Computed values

compound & symmetry & case & method & remark & formation energy E_f [eV] \\
\hline
pyrargyrite (Ag3SbS3) & R3c & neutral S vacancy, S-rich & r2SCAN meta-GGA & - & 1.6 \\
barium thioaluminate & P4/nbm, No. 125 & neutral Al vacancy defect (VAl) (site 1 of 2), 28-atom simulation cell, with respect to the elemental phases & DFT (PBEsol) & - & 5.7 \\
GaRuO4 & P21/c & neutral O vacancy, site 4e at 0.16 0.19 0.35, O-rich & r2SCAN meta-GGA & - & 2.2 \\
polar lithium osmate & - & neutral O vacancy defect (VO), under oxygen-rich conditions & r2SCAN meta-GGA & - & 4.2 \\
Ir₃RhAl₆ & P3m1, No. 156 & neutral Al vacancy defect (VAl) (site 1 of 6), 30-atom simulation cell, with respect to the elemental phases & BLYP & doubtful: it includes the strain energy of another functional's geometry & 2.5 \\
La₂PtPd₅ & Pbam, No. 55 & neutral La-on-Pd antisite (LaPd) (site 3 of 3), 32-atom simulation cell, with respect to the elemental phases & SOGGA & doubtful: it includes the strain energy of another functional's geometry & 0.0 \\
tungsten(VI) oxide & Pm3̄m, No. 221 & neutral O vacancy defect (VO), under oxygen-rich conditions & r2SCAN meta-GGA & Another defect let the crystal relax to a form that is 32 meV per atom lower, so the crystal is unstable at 0 K, and these numbers are for the undistorted form & 2.1 \\